Computed values

We ran r2SCAN+SOC on hexagonal TaAs2 [P6222, No. 180] and found that its unit cell volume is 150.4 Å³ and its number of atoms in the cell is 9.

We ran r2SCAN meta-GGA on LaWN3 [Pna21] and found that its unit cell volume is 259.2 Å³, its number of atoms in the cell is 20 and its volume per atom is 12.96 Å³.

We ran rev-vdW-DF2 on trigonal Zr3S2Se2Te2 [P3m1, No. 156] and found that its unit cell volume is 232.4 Å³, its number of formula units Z is 1 and its volume per atom is 25.83 Å³.

We ran Stillinger-Weber (force field) on orthorhombic ordered HgS0.75Te0.25 [Amm2, No. 38] and found that its unit cell volume (16 atoms) is 431.8 Å³.

We ran r2SCAN meta-GGA on monoclinic AgSeS [P2/m, No. 10] and found that its unit cell volume (Z = 2) is 131.6 Å³.

When HfTiGe2 [Cmmm] is calculated with DFT-LDA, the unit cell volume is 132.6 Å³ and the number of formula units Z is 2.

When trigonal Ge2O [P-3m1, No. 164] is calculated with DFT (PBE), the unit cell volume (Z = 1) is 45.80 Å³.

We ran r2SCAN meta-GGA on monoclinic Pt4Zn11Al [C2/m, No. 12] and found that its unit cell volume (Z = 2) is 446.7 Å³.

When Mg2Sc6BO [Fm-3m] is calculated with HSE06 hybrid DFT, the unit cell volume is 789.5 Å³, the number of formula units Z is 4 and the volume per atom is 19.74 Å³.

When rhombohedral Li3Cu3Ta2Te8 [R3m, No. 160] is calculated with r2SCAN meta-GGA, the unit cell volume (hexagonal axes, Z = 3) is 1443 Å³.

We ran r2SCAN meta-GGA on orthorhombic CaIrSn2 [Cmcm, No. 63] and found that its unit cell volume is 355.8 Å³ and its number of formula units Z is 4.

When rhombohedral Mg16Cr3S19 [R-3m, No. 166] is calculated with r2SCAN meta-GGA, the unit cell volume (hexagonal axes) is 1971 Å³, the number of atoms in the cell is 114 and the volume per atom is 17.29 Å³.

When orthorhombic FePd3Cu [Cmcm, No. 63] is calculated with r2SCAN meta-GGA, the unit cell volume is 276.2 Å³ and the number of atoms in the cell is 20.

When trigonal MgF2 [P-3m1, No. 164] is calculated with r2SCAN+rVV10, the unit cell volume (3 atoms) is 34.83 Å³.

We ran SevenNet-0 (machine-learned potential) on monoclinic BaRhPdBi2 [P21/m, No. 11] and found that its unit cell volume is 264.2 Å³ and its number of atoms in the cell is 10.

We ran rVV10 on triclinic AlSeCl7 [P1, No. 1] and found that its unit cell volume (Z = 2) is 475.9 Å³.